PbYbF5 [C2/c] by DFT-r2SCAN => magnitude of ms(Yb) with SOC 0.89 μB, total spin magnetization with SOC 0.92 μB per formula unit
SrMgO2 [Pnma], (001) surface plane, outermost layer O, subsurface SrMg, from the bulk band edges by DFT-HSE06 => VBM depth below vacuum 6.89 eV